DFT results

1. BaAgGa2 (R-3m): r2SCAN optical reflectivity R at 450 nm 40 %, optical reflectivity R at 550 nm 43 %, optical reflectivity R at 633 nm 48 %, optical reflectivity R at 650 nm 48 %